## film of cubic CdS (110) on Li3NbO4 (110)
r²SCAN+rVV10 results
ideal work of separation (W_sep): 0.54 J m⁻²
minimum interfacial distance: 2.23 Å
interfacial dipole energy: 0.84 eV

## K3LiPa2S6 (space group C2/m)
hybrid DFT (HSE06) results
theoretical energy gap: 2.21 eV

## La2Ti2SiO9 (space group C2/m), holes
HSE06 with spin–orbit coupling results
maximum PF/τ at 300 K: 8.5 ×10¹⁰ W/(m K² s)
maximum PF/τ at 600 K: 12 ×10¹⁰ W/(m K² s)
maximum PF/τ at 900 K: 14 ×10¹⁰ W/(m K² s)

## Ir3Fe (space group Cmcm), biaxial ε_∥ = -1%, (001) plane
DFT (r2SCAN) results
average DOS within approximately ±0.4 eV of the Fermi level: 0.837 states/eV per atom
largest on-site spin moment: 3.030 μ_B